First-principles data

## Ni13Nd3B2 (P6/mmm)
revPBE results
remark: in its own antiferromagnetic order; 4f moments left out
total spin moment: 0.00 μB per formula unit

## Fe3Mn (Pm-3n)
r2SCAN results
total spin moment: 4.8 μB per formula unit

## Mn4Co3O6F6 (I-43m)
r2SCAN results
remark: another spin order may be lower
total spin moment: 6.99 μB per formula unit

## FePdPt2O6 (Cmmm)
r2SCAN+U results
total spin moment: 0.00 μB per formula unit

## SnAl4Li5 (P4/mmm)
r2SCAN results
total spin moment: 0.00 μB per formula unit

## Cu2TeSe3 (P2_1)
HSE06+D3 results
total spin moment: 0.00 μB per formula unit

## Cu2CoF6 (C2/m)
r2SCAN+U results
total spin moment: 0.00 μB per formula unit

## infinite-layer CuCaO2
r2SCAN+U results
total spin moment: 0.00 μB per formula unit

## MnOCl (P21/m)
r2SCAN+rVV10 results
total spin moment: 0.00 μB per formula unit

## Ca4SrO5 (C2/m)
r2SCANh results
total spin moment: 0.00 μB per formula unit

## tungsten pentachloride (C2/m)
r2SCAN+U+rVV10 results
total spin moment: 1.00 μB per formula unit

## CrB-type CoTh
r2SCAN results
total spin moment: 0.00 μB per formula unit

## Al7Cu4GeO16 (P2/m)
r2SCAN+U results
remark: the magnetic order is undecided
total spin moment: 0.00 μB per formula unit

## MnAu14Sn (P4/mmm)
BEEF-vdW results
remark: another spin order may be lower
total spin moment: 4.46 μB per formula unit

## PtNi3Mn (I4mm)
HSEsol results
remark: not the ground state
total spin moment: 6.69 μB per formula unit

## In2Mg5 (Ibam)
r2SCAN results
total spin moment: 0.00 μB per formula unit

## K3GaCrN4 (Pnna)
r2SCAN results
total spin moment: 0.00 μB per formula unit

## AlZnON (P2_1/c)
r2SCAN results
total spin moment: 0.00 μB per formula unit

## AlLiK2As2 (Ibam)
r2SCAN results
total spin moment: 0.00 μB per formula unit

## InBa5Si2 (I4/mcm)
r2SCAN results
total spin moment: 0.75 μB per formula unit

## Cr2InTl3Cl9 (P-3m1)
r2SCAN+U+rVV10 results
total spin moment: 0.00 μB per formula unit

## rhodium diarsenide (Pa-3)
PBEsol results
total spin moment: 0.00 μB per formula unit

## Ga2Rb2Sb2O7 (P-3m1)
r2SCAN results
total spin moment: 0.00 μB per formula unit

## CrTiCN (P4/mmm)
LAK results
remark: not the ground state
total spin moment: 2.90 μB per formula unit